First-principles data

## In3 O7 V1 in No. 160, +2% biaxial strain in the (0001) plane, other dimensions held
DFT (PBEsol) results
energy relative to the unstrained cell: 6.381 meV/atom
mean in-plane stress, positive in tension: 3.640 GPa

## anatase titanium dioxide, +1.5% uniaxial strain along [100]
DFT (PBEsol) results
energy relative to the unstrained cell: 1.819 meV/atom
uniaxial stress, positive in tension: 3.500 GPa

## In3GaSe4 in R3m, +3% biaxial strain in the (0001) plane
r²SCAN+D3(BJ) results
energy relative to the unstrained cell: 13.42 meV/atom
mean in-plane stress, positive in tension: 2.423 GPa

## As2 Cu1 La1 Na1 Ni1 in No. 187, +0.8% biaxial strain in the (0001) plane
PET-OMat-S (machine-learned potential) results
energy relative to the unstrained cell: 1.417 meV/atom
mean in-plane stress, positive in tension: 1.353 GPa

## Mg3V2O8 in Cmce, +0.5% biaxial strain in the (001) plane
DFT (r2SCAN) results
energy relative to the unstrained cell: 0.386 meV/atom
mean in-plane stress, positive in tension: 1.123 GPa

## zinc-blende GaAs in F-43m, +3.6% uniaxial strain along [111], other dimensions held
DFT (LDA) results
energy relative to the unstrained cell: 12.79 meV/atom
uniaxial stress, positive in tension: 4.906 GPa

## Zn5S2Se2Te in R3m, +1.5% biaxial strain in the (10-10) plane
DFT (r2SCAN) results
energy relative to the unstrained cell: 3.768 meV/atom
mean in-plane stress, positive in tension: 1.759 GPa

## Al2 In1 N4 Y1 in No. 156, +1.5% biaxial strain in the (0001) plane
DFT (PBEsol) results
energy relative to the unstrained cell: 4.113 meV/atom
mean in-plane stress, positive in tension: 3.298 GPa

## Be1 Mg2 S3 in No. 9, +1.5% shear strain between [010] and [001]
DFT (PBEsol) results
energy relative to the unstrained cell: 0.459 meV/atom
shear stress: 0.506 GPa

## Hg3 S1 Se5 Zn3 in No. 156, +1.2% biaxial strain in the (0001) plane
DFT (PBEsol) results
energy relative to the unstrained cell: 1.770 meV/atom
mean in-plane stress, positive in tension: 1.102 GPa

## silver pyrosilicate in No. 13, -1.5% uniaxial strain along [010]
PET-MAD-S 1.6 (machine-learned potential) results
energy relative to the unstrained cell: 0.476 meV/atom
uniaxial stress, positive in tension: -0.817 GPa

## indium tantalate in No. 65, -1% uniaxial strain along [100]
DFT (r2SCAN) results
energy relative to the unstrained cell: 1.864 meV/atom
uniaxial stress, positive in tension: -4.459 GPa

## ordered Zr₀.₇₅Ti₀.₂₅O₂ in No. 215, -1.6% biaxial strain in the (001) plane
AM05 results
energy relative to the unstrained cell: 8.063 meV/atom
mean in-plane stress, positive in tension: -7.303 GPa

## Ba2BeN2 in I4/mmm, +1.5% uniaxial strain along [100]
revTPSS results
energy relative to the unstrained cell: 1.152 meV/atom
uniaxial stress, positive in tension: 1.236 GPa

## Al2 As3 Ga4 Sb3 in No. 156, -3% biaxial strain in the (0001) plane
DFT (r2SCAN) results
energy relative to the unstrained cell: 21.97 meV/atom
mean in-plane stress, positive in tension: -4.694 GPa

## Ag1 O2 Sc1 in No. 194, -1% biaxial strain in the (0001) plane
PET-OMAD-S (machine-learned potential) results
energy relative to the unstrained cell: 2.001 meV/atom
mean in-plane stress, positive in tension: -2.405 GPa

## arsenic triselenide in No. 12, -1.5% uniaxial strain along [010], other dimensions held
r²SCAN+D3(BJ) results
energy relative to the unstrained cell: 1.940 meV/atom
uniaxial stress, positive in tension: -1.757 GPa

## LaPbO2Br in I4mm, +1% biaxial strain in the (001) plane
MACE-MPA-0 (machine-learned potential) results
energy relative to the unstrained cell: 1.708 meV/atom
mean in-plane stress, positive in tension: 1.194 GPa

## chalcopyrite ZnSiSb₂, -0.5% biaxial strain in the (100) plane
DFT (PBEsol) results
energy relative to the unstrained cell: 0.376 meV/atom
mean in-plane stress, positive in tension: -0.448 GPa

## Bi1 O2 Y2 in No. 139, -2.4% biaxial strain in the (100) plane
SevenNet-l3i5 (machine-learned potential) results
energy relative to the unstrained cell: 6.655 meV/atom
mean in-plane stress, positive in tension: -2.142 GPa

## HgMg2S2Te in P3m1, +1% uniaxial strain along [0001], other dimensions held
DFT (LDA) results
energy relative to the unstrained cell: 0.641 meV/atom
uniaxial stress, positive in tension: 0.779 GPa

## Hf1 O4 Sr2 in No. 55, +3% biaxial strain in the (001) plane
DFT (r2SCAN) results
energy relative to the unstrained cell: 19.93 meV/atom
mean in-plane stress, positive in tension: 6.828 GPa

## half-Heusler TiPtGe, +2.4% biaxial strain in the (110) plane, other dimensions held
PET-OMat-S (machine-learned potential) results
energy relative to the unstrained cell: 20.51 meV/atom
mean in-plane stress, positive in tension: 7.157 GPa

## sodium aurate in No. 63, +1% uniaxial strain along [010]
PET-OMat-S (machine-learned potential) results
energy relative to the unstrained cell: 0.405 meV/atom
uniaxial stress, positive in tension: 0.806 GPa